monoclinic NiPd3Sb4 (P2/m); OFR2; magnetic moment: 0.00 μB per formula unit
CaCrSiO4 (F222); r2SCAN+rVV10; magnetic moment: 0.00 μB per formula unit
cubic Co16Ni13 (I-43m); r2SCAN; magnetic moment: 38.90 μB per formula unit
tetragonal Fe3Co2Ni3 (P-4m2); PBE (remark: another spin order may be lower); magnetic moment: 12.63 μB per formula unit
monoclinic InIrS3 (P2_1/c); r2SCAN; magnetic moment: 0.00 μB per formula unit
tetragonal GdTeF (P4/nmm); B3LYP (remark: another spin order may be lower); magnetic moment: 7.00 μB per formula unit
CdMnTe2 (P-3m1); PBEsol (remark: another spin order may be lower); magnetic moment: 4.70 μB per formula unit
ErMgIn (P-62m); r2SCAN (remark: 4f moments left out); magnetic moment: 0.00 μB per formula unit